Calculated properties

Cs4Ag2PAs (space group Amm2)
functional: optB88-vdW
cell volume V (16 atoms): 568.3 Å³

ordered PbSe0.75Te0.25 (space group No. 65)
functional: DFT (LDA)
unit cell volume: 461.0 Å³
number of atoms in the cell: 16
volume per atom: 28.81 Å³